Rb2MnCl4 [I4/mmm] by r2SCAN+U+rVV10 -> elastic stiffness C11 48.4 GPa, elastic stiffness C12 11.1 GPa, elastic stiffness C13 15.0 GPa, elastic stiffness C33 49.3 GPa, elastic stiffness C44 5.9 GPa, elastic stiffness C66 13.4 GPa
amorphous Fe83B12Co5 by r²SCAN (remark: a learned potential made the glass) -> c<sub>v</sub> (harmonic, 100 K) 0.235 kJ/(kg K), c<sub>v</sub> (harmonic, 150 K) 0.330 kJ/(kg K), c<sub>v</sub> (harmonic, 200 K) 0.383 kJ/(kg K), c<sub>v</sub> (harmonic, 250 K) 0.416 kJ/(kg K), c<sub>v</sub> (harmonic, 300 K) 0.436 kJ/(kg K), c<sub>v</sub> (harmonic, 400 K) 0.460 kJ/(kg K)
Ti2MoAl, (110) film, about 14 Å thick, with Ta for the outermost Ti by LDA+SOC -> work function 5.10 eV
W<sub>2</sub>RhIr<sub>5</sub> [No. 38] by r²SCAN -> B<sub>0</sub> 371 GPa
ScAgS<sub>2</sub> [No. 156] by r²SCAN -> volume 20.9 Å³/atom
SrAg2Sn2 [P4/nmm] by r²SCAN -> lattice constant a 4.663 Å, unit-cell edge length c 11.73 Å, calculated density 7.040 g cm⁻³, mean nearest-neighbor separation 2.919 Å
Th2C3 [I-43d] by r²SCAN -> B<sub>0</sub> 151 GPa
Zn<sub>2</sub>Al<sub>7</sub> [No. 162], zinc-site cadmium (Cd<sub>Zn</sub>), 1 out of 6 by HSE (remark: doubtful) -> average DOS within approximately ±0.4 eV of the Fermi level 0.294 states/eV per atom
NiSiO<sub>3</sub> [No. 15] by r2SCAN+U -> G 61 GPa, modulus of elasticity 157 GPa
Sr<sub>2</sub>Ti<sub>2</sub>O<sub>5</sub> [No. 12] by r2SCAN+U -> Sr 4d contribution to N(E<sub>F</sub>) in states per eV per Sr atom 0.061, Ti 3d contribution to N(E<sub>F</sub>) in states per eV per Ti atom 0.31, O 2p contribution to N(E<sub>F</sub>) in states per eV per O atom 0.024
Pt<sub>2</sub>Ag<sub>4</sub>Au<sub>3</sub> [No. 12] by r²SCAN -> E<sub>form</sub> -0.04 eV per atom
Ti<sub>4</sub>MoAl<sub>3</sub> [No. 123] by GGA-PBEsol -> average DOS within approximately ±0.2 eV of the Fermi level 0.793 states/eV per atom
LiBeSb [No. 186] by r²SCAN -> maximum Pockels coefficient r<sub>max</sub> 3.24 pm/V, (n³r)_max 140 pm/V, largest n³r divided by the dielectric constant along the field 7.80 pm/V
Sr<sub>2</sub>Au<sub>3</sub>Sn [No. 44] by r²SCAN -> λ<sub>dip</sub> (reflectance) 600 nm, reflectance at the local minimum of the reflection spectrum 47 %
BiInS<sub>2</sub> [No. 160] by r2SCAN+rVV10 -> exfoliation energy 23.1 meV/Å², energy cost per atom of exfoliating a layer 80 meV per atom, rigid-layer exfoliation energy 28.2 meV/Å², exfoliation energy relative to a lower-energy bulk stacking 24.8 meV/Å²
AuCu₃KTe₂ [P4/nmm, no. 129] by r²SCAN -> calculated density 7.18 g cm⁻³, E<sub>compound</sub> − E<sub>competing</sub> phases 23 meV per atom, cohesive energy of the solid 3.28 eV per atom, density of states at the Fermi level 0.38 per eV per atom
Pd<sub>3</sub>CuIn<sub>2</sub> [No. 123] by r²SCAN -> elastic stiffness C11 147 GPa, elastic stiffness C12 143 GPa, elastic stiffness C13 142 GPa, elastic stiffness C33 165 GPa, elastic stiffness C44 63.5 GPa, elastic stiffness C66 75.1 GPa
SnGeSe<sub>2</sub> [No. 156] by r²SCAN -> lattice constant a 4.060 Å, unit-cell edge length c 21.69 Å
trigonal Se by r2SCAN and r2SCAN+rVV10 (remark: signs depend on the cell's orientation) -> ionic contribution to the electro-optic coefficient r<sub>11</sub> -1.88 pm/V, ionic contribution to the electro-optic coefficient r<sub>41</sub> 0.02 pm/V
Sc<sub>7</sub>Fe<sub>6</sub>Ga [No. 148] by r²SCAN -> net spin moment 0.70 μB/atom
Ta<sub>8</sub>Ag [No. 139] by PET-OMat-S (machine-learned potential) -> volume 18.2 Å³/atom
Cu2Al2TeS3 [C2], F on S's site, site 4c at 0.25 0.28 0.74 by HSE -> charge-state transition level (1-/1+) referenced to the VBM 1.74 eV, charge-state transition level (1-/1+) under the CBM 0.64 eV
TiMoCu [No. 129], +0.75% biaxial strain parallel to (100) by r²SCAN -> λ<sub>ep</sub> 0.264, electronic mean free path ℓ at 300 K 9.812 nm
MgNiO3 [R-3] by r2SCAN+U and r2SCAN -> frequency of the most intense Raman mode 692 cm-1, integrated intensity of the strongest Raman line as a percentage of the total 35, scattering efficiency of the most intense Raman band 2700 ×10⁻⁹ per cm per sr, summed Raman efficiency ΣS_i (all peaks) 7700 ×10⁻⁹ per cm per sr, Tr(ε<sub>∞</sub>)/3 6.97
Rb<sub>2</sub>USnS<sub>4</sub> [No. 10] by r2SCAN+rVV10 shifted to the HSE06 gap -> refractive index along c* at a wavelength of 589 nm 2.31, refractive index n<sub>a</sub> at 589 nm 2.70, index of refraction for b-polarized light (589 nm) 2.81
ZrAl<sub>5</sub> [No. 65] by r²SCAN -> color coordinate L* 83, color coordinate a* 0.00, b* (CIELAB color) -2, colour coordinate C* (CIELAB) 2
AgAl(SeO<sub>4</sub>)<sub>2</sub> [No. 147] by r²SCAN -> E<sub>form</sub> -1.15 eV per atom
LaPt<sub>2</sub>Au<sub>3</sub> [No. 44] by r²SCAN -> σ<sub>abs</sub>/V for a small spherical nanoparticle in water at λ = 400–700 nm 13 μm²/μm³, σ<sub>abs</sub>/V for a small spherical nanoparticle in water at λ = 700–1350 nm 3.3 μm²/μm³
Y3Ir2Sn4 [C2/m] by r²SCAN -> G 40.4 GPa, modulus of elasticity 105 GPa, Poisson ratio 0.30, calculated density 8.81 g cm⁻³, bulk modulus B 85.3 GPa, universal anisotropy index (5G_V/G<sub>R</sub> + K<sub>V</sub>/K<sub>R</sub> − 6) 1.4
Ti<sub>9</sub>Ni<sub>2</sub>Ru<sub>18</sub>B<sub>8</sub> [No. 127] by r²SCAN -> shortest Ru–B bond length 2.15 Å, first-neighbor distance r(Ni–Ni) 2.41 Å, shortest Ti–Ru bond length 2.54 Å, shortest Ti–B bond length 2.63 Å
Zr<sub>3</sub>Cu<sub>4</sub>Ge<sub>6</sub> [No. 139] by r²SCAN -> spectral reflectance R(λ) at 450 nm 49 %, spectral reflectance R(λ) at 550 nm 56 %, spectral reflectance R(λ) at 633 nm 58 %, spectral reflectance R(λ) at 650 nm 59 %
rhombohedral KNbO<sub>3</sub> [No. 160], [1-100] axis strained uniaxially by +0.5% by HSE06+BSE -> refractive index at λ = 589 nm from the Bethe–Salpeter equation 2.360; vs experiment: unstrained KNbO3 (Amm2): refractive index 2.3